{"formula": "As7La2Pd12", "sg": "P-3, #147", "xc": "r2SCAN", "computed band gap [eV]": 0.00}
{"formula": "tantalum oxytrifluoride", "sg": "Cmcm, #63", "xc": "HSE06", "computed least direct gap [eV]": 4.85, "computed band gap with spin-orbit coupling [eV]": 4.82, "computed least direct gap with spin-orbit coupling [eV]": 4.82}
{"formula": "InCrSbF6", "sg": "P1", "xc": "r²SCAN+U+rVV10", "electrons per atom (filled shells, Sb 5s)": 1.7, "band centre from the valence band top (filled shells, Sb 5s) [eV]": -7.33, "electrons per atom (filled shells, Sb 5p)": 1.2, "band centre from the valence band top (filled shells, Sb 5p) [eV]": -5.95, "electrons per atom (filled shells, F 2p)": 5.6, "band centre from the valence band top (filled shells, F 2p) [eV]": -5.43}
{"formula": "Mn3NbOs2", "sg": "C2/m, #12", "xc": "r2SCAN", "shear modulus [GPa]": 69, "Young's modulus [GPa]": 183}